First-principles data

We ran r²SCAN on K2PaMoO6 (I4/mmm) and found that its formation energy relative to the convex hull is 71 meV atom⁻¹, its cohesive energy is 5.81 eV atom⁻¹, its mass density is 5.78 g/cm^3 and its ΔE_f with SOC is -2.748 eV atom⁻¹.
We ran r²SCAN on KCuSc2S4 (Cmcm) and found that its formation energy relative to the convex hull is 8 meV atom⁻¹, its cohesive energy is 4.84 eV atom⁻¹ and its mass density is 3.30 g/cm^3.
We ran r2SCAN+rVV10 on MnAl2Po4 (I-42m) and found that its formation energy relative to the convex hull is 10 meV atom⁻¹, its cohesive energy is 3.23 eV atom⁻¹, its mass density is 6.60 g/cm^3 and its ΔE_f with SOC is -0.154 eV atom⁻¹.
We ran r2SCAN+U on MnTcO4Cl (C2/m) and found that its formation energy relative to the convex hull is 9 meV atom⁻¹ and its mass density is 3.22 g/cm^3.
When low-temperature V3O5 is calculated with r2SCAN+U, the formation energy relative to the convex hull is 0.0 meV atom⁻¹ and the mass density is 4.69 g/cm^3. In the lab, it shows a density of 4.73 g/cm³.
When BaGdAuSe2S (Cmcm) is calculated with r2SCAN+rVV10, the formation energy relative to the convex hull is 13 meV atom⁻¹, the cohesive energy is 4.92 eV atom⁻¹, the mass density is 7.38 g/cm^3 and the ΔE_f with SOC is -1.782 eV atom⁻¹.
When PuCl3 (P63/m) is calculated with r2SCAN+U, the formation energy relative to the convex hull is 0.0 meV atom⁻¹ and the mass density is 5.68 g/cm^3. When PuCl3 (P63/m) is measured, the density is 5.6 g/cm³.
We ran r2SCAN+rVV10 on K3Ce2ScSe6 (C2/m) and found that its formation energy relative to the convex hull is 20 meV atom⁻¹, its cohesive energy is 4.62 eV atom⁻¹ and its mass density is 4.32 g/cm^3.
We ran r²SCAN on Pr2NdPmN4 (P2/m) (remark: 4f levels left out) and found that its formation energy relative to the convex hull is 3 meV atom⁻¹ and its mass density is 7.52 g/cm^3.
We ran r2SCAN+U on CaCr2(PO4)2 (P-1) and found that its formation energy relative to the convex hull is 41 meV atom⁻¹ and its mass density is 3.46 g/cm^3.
When Ca6As2PBr3 (C2/m) is calculated with r2SCAN+rVV10, the formation energy relative to the convex hull is 7 meV atom⁻¹, the cohesive energy is 4.09 eV atom⁻¹ and the mass density is 3.34 g/cm^3.
We ran r²SCAN on delafossite AgInO2 (R-3m) and found that its formation energy relative to the convex hull is 0.0 meV atom⁻¹, its cohesive energy is 3.98 eV atom⁻¹ and its mass density is 7.17 g/cm^3.
We ran r2SCAN+U on RbInUCl6 (P-31c) and found that its formation energy relative to the convex hull is 73 meV atom⁻¹ and its mass density is 3.24 g/cm^3.
When brenkite (Ca2(CO3)F2) is calculated with r²SCAN, the formation energy relative to the convex hull is 10 meV atom⁻¹, the cohesive energy is 5.86 eV atom⁻¹ and the mass density is 3.17 g/cm^3. In experiments on it, the density is 3.1 g/cm³ (brenkite, specific gravity).
When C14H10Cl4Fe2N8 (P21/c) is calculated with r2SCAN+rVV10, the formation energy relative to the convex hull is 189 meV atom⁻¹, the cohesive energy is 5.04 eV atom⁻¹ and the mass density is 2.13 g/cm^3.
When CsRbAsP2 (Fmmm) is calculated with r2SCAN+rVV10, the formation energy relative to the convex hull is 8 meV atom⁻¹, the cohesive energy is 2.93 eV atom⁻¹ and the mass density is 3.51 g/cm^3.